formula	space group	case	theory	ΔV/V$_0$ [%]
Al$_3$NP$_2$	P6$_3$mc, #186	external pressure of 2.5 GPa	hybrid DFT (HSE06)	-2.201
LiCd$_2$GaTe$_4$	I$\bar{4}$2m, #121	external pressure of 3 GPa	DFT (r2SCAN)	-7.176
Pt2Pd3Si4	P3m1	at 5 GPa	DFT (r2SCAN)	-3.498
Mg$_4$RhAg	P4/mmm, #123	external pressure of 3 GPa	DFT (r2SCAN)	-4.117